Compound & Space group & Method & Remark & Result \\
\hline
LaRuAsO & P4/nmm, #129 & MACE-MPA-0 (machine-learned potential) & - & conventional cell volume 141.4 Å³; number of atoms in the cell 8 \\
cubic K$_2$SiF$_6$ & Fm$\bar{3}$m, #225 & r2SCAN+rVV10 & - & volume of the unit cell 500.0 Å³; number of formula units Z 4 \\
Hf$_{19}$Os$_{25}$Ga$_{11}$ & I4, #79 & DFT (r2SCAN) & - & volume of the conventional unit cell (Z = 2) 1776 Å³ \\
Ti6TaSiC4 & P-6m2 & PET-MAD-S 1.6 (machine-learned potential) & - & unit cell volume (Z = 1) 150.7 Å³ \\
SmBiMoO$_5$ & P$\bar{1}$, #2 & r2SCAN+rVV10 & - & unit cell volume 984.3 Å³; number of formula units Z 8 \\
Cs$_3$Tm$_3$PuS$_8$ & R$\bar{3}$m, #166 & r2SCAN+rVV10 & - & volume of the unit cell (hexagonal axes) 1327 Å³; number of formula units Z 3 \\
WIrCoCu & F$\bar{4}$3m, #216 & hybrid DFT (HSE06) & - & unit cell volume (16 atoms) 214.8 Å³; volume per atom 13.43 Å³ \\
CaSb & P6$_3$/mmc, #194 & PET-OMat-S (machine-learned potential) & - & unit-cell volume 131.7 Å³; number of formula units Z 2 \\
Mg$_2$YNi$_2$ & I4/mmm, #139 & DFT (r2SCAN) & - & volume of the unit cell (10 atoms) 182.3 Å³ \\
Y$_6$ScGaN$_8$ & P2/m, #10 & DFT (r2SCAN) & - & cell volume 218.3 Å³; number of formula units Z 1; volume per atom 13.65 Å³ \\
RbAg$_3$I$_6$ & Cmmm, #65 & DFT (r2SCAN) & - & unit cell volume (20 atoms) 758.6 Å³ \\
ZrNbSb & I4/mmm & DFT-PBEsol & - & cell volume V (12 atoms) 247.0 Å³ \\
cubic HgF$_2$ & - & DFT (r2SCAN) & - & volume of the conventional unit cell 172.1 Å³; number of formula units Z 4; volume per atom 14.34 Å³ \\
YRu3P4 & P-6m2 & r2SCAN+rVV10 & - & volume of the conventional unit cell (8 atoms) 126.6 Å³; volume per atom 15.82 Å³ \\
NbMnN & I4$_1$md, #109 & PET-OMat-S (machine-learned potential) & doubtful: it relaxed to a cell whose proportions differ from the given one's by over 8% & cell volume (12 atoms) 150.9 Å³; volume per atom 12.58 Å³ \\
AgFeS$_2$ & Pmc2$_1$, #26 & DFT (r2SCAN) & - & volume of the conventional unit cell (Z = 2) 166.2 Å³; volume per atom 20.78 Å³ \\
YScGaGe & Amm2, #38 & DFT (r2SCAN) & - & unit cell volume 171.2 Å³; number of formula units Z 2 \\
TiMoInC & P-6m2 & hybrid DFT (HSE06) & - & unit cell volume 115.6 Å³; number of atoms in the cell 8 \\
Pr$_4$OsAg & F$\bar{4}$3m, #216 & r2SCAN+rVV10 & - & volume of the conventional unit cell (Z = 16) 2709 Å³ \\
Sr$_2$RuO$_2$S$_2$ & I4/mmm, #139 & DFT-PBE & - & volume of the conventional unit cell 251.1 Å³; number of atoms in the cell 14 \\
YPuI$_4$ & P2/m, #10 & r2SCAN+rVV10 & - & cell volume V 224.4 Å³; number of formula units Z 1 \\
ZrSiH & Cmcm, #63 & DFT (r2SCAN) & - & cell volume V 148.4 Å³; number of atoms in the cell 12; volume per atom 12.37 Å³ \\
ScRuBi$_2$O$_6$ & R3 & MACE-MPA-0 (machine-learned potential) & - & unit cell volume (hexagonal axes, 30 atoms) 405.6 Å³ \\
Pt2Cu & P63/mmc & DFT (r2SCAN) & - & conventional cell volume (Z = 2) 85.27 Å³ \\